Calculated properties

DFT (r2SCAN) predicts that the (112) face of Ta-Au-Al compound Ta2AuAl (space group I4/mmm, #139) (Ta2AuAl termination above Ta2AuAl) has an azimuthally averaged tensile surface stress of 3.5 N/m.